Crystal; Space group; Case; Functional; Result
Cs3Au3Ga; C2/m, No. 12; -; DFT (r2SCAN); "intraband plasma frequency 1.86 eV; vF,rms 3.50 ×10⁵ m/s; electrical resistivity times electron MFP 56.6 ×10⁻¹⁶ Ω m²; ωp,min 1.06 eV; highest plasma frequency ωp in any direction 2.57 eV; electrical resistivity times electron mean free path (ρ·λ) for transport along the best axis 30.4 ×10⁻¹⁶ Ω m²"
CaAu2Al; Pnma, No. 62; -; DFT (r2SCAN); "3d-projected local density of states at the Fermi level per eV per calcium atom 0.30; 5d-projected local density of states at the Fermi level per eV per gold atom 0.056; 3p-projected local density of states at the Fermi level per eV per aluminum atom 0.45"
MgZrIrCo; F-43m; -1.5% biaxial strain in the (110) plane; DFT (r2SCAN); lowest optical-branch frequency at the BZ center (negative for an imaginary mode) 175.8 cm^-1
La2Cu4SnGe3; P-4m2, No. 115; -; hybrid DFT (HSE06); calculated energy band gap 0.0 eV
Ba2GeP2; P21/c, No. 14; -; HSE06+SOC; "intrinsic thermopower along the most conductive direction at 600 K -483 uV/K; intrinsic thermopower along the most conductive direction at 900 K -333 uV/K; intrinsic thermopower along the second most conductive direction at 600 K -772 uV/K; intrinsic thermopower along the second most conductive direction at 900 K -570 uV/K; thermoelectric power of the undoped crystal along its least conducting principal axis at 600 K 477 uV/K; thermoelectric power of the undoped crystal along its least conducting principal axis at 900 K 330 uV/K"
WRu3; P-6m2; (10-11) surface, ending in Ru over W; DFT (r2SCAN); E_vac − EF 4.7 eV
V4AuC3; P63/mmc, No. 194; Ni_Au defect, 12.5% Ni; hybrid DFT (HSE06); N(E) within ~0.4 eV of EF 0.391 states/eV per atom
Y6Ni2Ag; Immm, No. 71; -; r²SCAN+DMFT at 600 K with a fixed double counting, paramagnetic; "DMFT-calculated electronic gap of the paramagnet 0.0 eV; DMFT quasiparticle mass enhancement m*/mb 1.02; Sommerfeld constant per formula unit calculated within DMFT 23.2 mJ/(mol K²); maximum DMFT instantaneous local moment √⟨m_z²⟩ 0.98 μ_B; DMFT long-time local moment along one axis in the paramagnetic state, maximum over sites 0.04 μ_B"
ordered Mg0.5Cd0.5Te; Pmn21, No. 31; Vac_Cd defect, in the growth that favours it most; r²SCAN+rVV10 with HSE06 band edges; "formation energy at the VBM for charge state +2 1.50 eV; formation energy at the VBM for charge state 0 2.29 eV; formation energy at the VBM for charge state -1 2.48 eV; formation energy at the VBM for charge state -2 3.61 eV"
Sr2Pd6Sb3; P-62m, No. 189; 121Sb Mössbauer spectrum; DFT (r2SCAN); "Sb Mössbauer isomer shift with respect to InSb 1.51 mm/s; Sb Mössbauer quadrupole coupling constant e²qQ 1.85 mm/s; Vzz(Sb) -4.21 ×10²¹ V/m²; Sb quadrupolar asymmetry parameter ηQ 0.28"
ordered GaAs0.2Sb0.8; I-4, No. 82; -; DFT (r2SCAN); electron effective mass m* 0.03 mₑ
MnCr(PO4)2; P21/m, No. 11; at 300 K; r²SCAN+U; "cubic-to-harmonic force ratio in percent at classical thermal displacements 13; 100 × τ_4ph⁻¹/τ_total⁻¹ for heat-carrying modes 6; percentage of κ_lat carried by phonon coherences 3"